First-principles data

At the r²SCAN with HSE06 band edges level, a missing Te atom in orthorhombic Co1 Ge1 Te1 (Pbca) (defect formation energy minimized over growth conditions) shows a ΔE_f(q = +2) with the Fermi energy at the VBM of 2.71 eV, a ΔE_f(q = +1) with the Fermi energy at the VBM of 2.27 eV, a ΔE_f(q = 0) with the Fermi energy at the VBM of 2.56 eV, a ΔE_f(q = -1) with the Fermi energy at the VBM of 3.85 eV and a ΔE_f(q = -2) with the Fermi energy at the VBM of 4.69 eV.
According to r²SCAN with HSE06 band edges, interstitial H in Na6MgS4 (P63mc) (in the growth that favours it most) (remark: further charges may be stable) has a ΔE_f(q = +1) with the Fermi energy at the VBM of -0.41 eV and a ΔE_f(q = -1) with the Fermi energy at the VBM of 4.04 eV.
At the r²SCAN with HSE06 band edges level, a substitutional Cl impurity at the O site in tetragonal Ca1 O2 Sr1 (I4_1/amd) (defect formation energy minimized over growth conditions) (remark: further charges may be stable) shows a ΔE_f(q = +1) with the Fermi energy at the VBM of -2.26 eV and a ΔE_f(q = 0) with the Fermi energy at the VBM of 2.74 eV.
According to r²SCAN+rVV10 with HSE06 band edges, Cl on F's site in C22H8F8 (P-1) (site 2i at 0.49 0.99 0.35, in the growth that favours it most) has a ΔE_f(q = 0) with the Fermi energy at the VBM of 0.25 eV.
At the r²SCAN with HSE06 band edges level, a substitutional Al impurity at the Mg site in magnesite (magnesium carbonate) (R-3c) (defect formation energy minimized over growth conditions) (remark: further charges may be stable) shows a ΔE_f(q = +1) with the Fermi energy at the VBM of -2.77 eV and a ΔE_f(q = 0) with the Fermi energy at the VBM of 3.57 eV.
According to r²SCAN with HSE06 band edges, a missing Au atom in orthorhombic Ag1 Au1 Ba4 O6 (Cmcm) (defect formation energy minimized over growth conditions) has a ΔE_f(q = -3) with the Fermi energy at the VBM of 6.61 eV.
According to r²SCAN+rVV10 with HSE06 band edges, Se on the W site in trigonal tungsten sulfoselenide (P-3m1) (defect formation energy minimized over growth conditions) has a ΔE_f(q = +2) with the Fermi energy at the VBM of 4.29 eV, a ΔE_f(q = +1) with the Fermi energy at the VBM of 3.98 eV, a ΔE_f(q = 0) with the Fermi energy at the VBM of 3.75 eV, a ΔE_f(q = -1) with the Fermi energy at the VBM of 4.47 eV and a ΔE_f(q = -2) with the Fermi energy at the VBM of 5.78 eV.
At the r²SCAN with HSE06 band edges level, a missing N atom in triclinic As26 Ga27 N1 (P1) (defect formation energy minimized over growth conditions) shows a ΔE_f(q = +1) with the Fermi energy at the VBM of 0.72 eV, a ΔE_f(q = 0) with the Fermi energy at the VBM of 1.57 eV, a ΔE_f(q = -1) with the Fermi energy at the VBM of 1.98 eV, a ΔE_f(q = -2) with the Fermi energy at the VBM of 3.40 eV and a ΔE_f(q = -3) with the Fermi energy at the VBM of 4.79 eV.
According to r²SCAN with HSE06 band edges, a substitutional F impurity at the Te site in monoclinic Ag2 Al2 S3 Te1 (C2) (defect formation energy minimized over growth conditions) has a ΔE_f(q = +1) with the Fermi energy at the VBM of 0.21 eV, a ΔE_f(q = -1) with the Fermi energy at the VBM of 4.01 eV, a ΔE_f(q = -2) with the Fermi energy at the VBM of 7.03 eV and a ΔE_f(q = -3) with the Fermi energy at the VBM of 9.94 eV.
According to r²SCAN with HSE06 band edges, a substitutional Y impurity at the Sr site in monoclinic O17 P6 Sr2 (P2_1) (Wyckoff position 2a at (0.19, 0, 0.38), chemical potentials most favourable to the defect) has a ΔE_f(q = +1) with the Fermi energy at the VBM of -2.62 eV, a ΔE_f(q = 0) with the Fermi energy at the VBM of 3.06 eV and a ΔE_f(q = -1) with the Fermi energy at the VBM of 7.21 eV.
According to r²SCAN+rVV10 with HSE06 band edges, F on Te's site in TlBiTe2 (R-3m) (in the growth that favours it most) (remark: further charges may be stable) has a ΔE_f(q = +1) with the Fermi energy at the VBM of 0.51 eV, a ΔE_f(q = -1) with the Fermi energy at the VBM of 1.69 eV, a ΔE_f(q = -2) with the Fermi energy at the VBM of 2.67 eV and a ΔE_f(q = -3) with the Fermi energy at the VBM of 2.81 eV.
According to r²SCAN+rVV10 with HSE06 band edges, a missing I atom in monoclinic C10H14Cu2I2N4Se2 (P2_1/c) (in equilibrium with the host's decomposition products) has a ΔE_f(q = +1) with the Fermi energy at the VBM of 0.03 eV, a ΔE_f(q = 0) with the Fermi energy at the VBM of 2.03 eV and a ΔE_f(q = -1) with the Fermi energy at the VBM of 4.51 eV.
According to r²SCAN with HSE06 band edges, a missing N atom in tetragonal magnesium boron nitride (P4/mmm) (1c site (0.5, 0.5, 0), most favorable growth conditions for this defect) (remark: further charges may be stable) has a ΔE_f(q = +3) with the Fermi energy at the VBM of -1.55 eV, a ΔE_f(q = +2) with the Fermi energy at the VBM of -1.41 eV, a ΔE_f(q = +1) with the Fermi energy at the VBM of -0.54 eV and a ΔE_f(q = 0) with the Fermi energy at the VBM of 0.69 eV.
At the r²SCAN with HSE06 band edges level, Li on Ca's site in CaGeO3 (P-1) (site 2i at 0.28 0.89 0.87, in the growth that favours it most) shows a ΔE_f(q = +1) with the Fermi energy at the VBM of 1.52 eV, a ΔE_f(q = 0) with the Fermi energy at the VBM of 1.82 eV and a ΔE_f(q = -1) with the Fermi energy at the VBM of 3.51 eV.
According to r²SCAN+rVV10 with HSE06 band edges, an interstitial H atom in hexagonal gallium(II) sulfide (P-6m2) (defect formation energy minimized over growth conditions) has a ΔE_f(q = +1) with the Fermi energy at the VBM of 0.82 eV, a ΔE_f(q = 0) with the Fermi energy at the VBM of 2.32 eV and a ΔE_f(q = -1) with the Fermi energy at the VBM of 3.21 eV.
At the r²SCAN with HSE06 band edges level, Cd on the Ba site in trigonal barium cadmium tantalate (P-3m1) (Wyckoff position 1a at (0, 0, 0), chemical potentials most favourable to the defect) shows a ΔE_f(q = +2) with the Fermi energy at the VBM of -0.77 eV, a ΔE_f(q = 0) with the Fermi energy at the VBM of 0.99 eV, a ΔE_f(q = -1) with the Fermi energy at the VBM of 4.93 eV and a ΔE_f(q = -2) with the Fermi energy at the VBM of 8.91 eV.
According to r²SCAN with HSE06 band edges, Cu on Ga's site in CuGaOS (P21/c) (in the growth that favours it most) (remark: further charges may be stable) has a ΔE_f(q = -1) with the Fermi energy at the VBM of 1.55 eV and a ΔE_f(q = -2) with the Fermi energy at the VBM of 2.92 eV.
According to r²SCAN with HSE06 band edges, interstitial H in stannite Cu2ZnSiS4 (I-42m) (in the growth that favours it most) has a ΔE_f(q = +1) with the Fermi energy at the VBM of 0.99 eV, a ΔE_f(q = 0) with the Fermi energy at the VBM of 2.52 eV and a ΔE_f(q = -1) with the Fermi energy at the VBM of 3.34 eV.
According to r²SCAN with HSE06 band edges, Sn on As's site in RhAs2 (P21/c) (site 4e at 0.34 0.63 0.13, in the growth that favours it most) has a ΔE_f(q = 0) with the Fermi energy at the VBM of 0.82 eV and a ΔE_f(q = -1) with the Fermi energy at the VBM of 0.83 eV.
According to r²SCAN+rVV10 with HSE06 band edges, a substitutional Ag impurity at the Cd site in wurtzite cadmium telluride (defect formation energy minimized over growth conditions) has a ΔE_f(q = 0) with the Fermi energy at the VBM of 0.94 eV and a ΔE_f(q = -1) with the Fermi energy at the VBM of 1.07 eV.
At the r²SCAN+rVV10 with HSE06 band edges level, a missing Se atom in monoclinic Bi1 Se6 Y3 (P2_1/m) (2e site at (0.38, 0.25, 0.53), most favorable growth conditions for the defect) (remark: further charges may be stable) shows a ΔE_f(q = +2) with the Fermi energy at the VBM of -0.86 eV and a ΔE_f(q = 0) with the Fermi energy at the VBM of 1.29 eV.
At the r²SCAN+rVV10 with HSE06 band edges level, an interstitial H atom in monoclinic Mg1 P1 S2 Se1 (C2/m) (defect formation energy minimized over growth conditions) shows a ΔE_f(q = +1) with the Fermi energy at the VBM of 0.09 eV, a ΔE_f(q = 0) with the Fermi energy at the VBM of 2.18 eV and a ΔE_f(q = -1) with the Fermi energy at the VBM of 3.74 eV.
At the r²SCAN with HSE06 band edges level, Al on Zr's site in Ba2Zr7O16 (R-3) (site 18f at 0.0 0.37 0.88, in the growth that favours it most) (remark: further charges may be stable) shows a ΔE_f(q = 0) with the Fermi energy at the VBM of 2.40 eV and a ΔE_f(q = -1) with the Fermi energy at the VBM of 3.51 eV.
According to r²SCAN with HSE06 band edges, a missing Cu atom in rhombohedral Cu3 S1 Te3 V1 (R3m) (defect formation energy minimized over growth conditions) has a ΔE_f(q = 0) with the Fermi energy at the VBM of 1.06 eV and a ΔE_f(q = -1) with the Fermi energy at the VBM of 1.12 eV.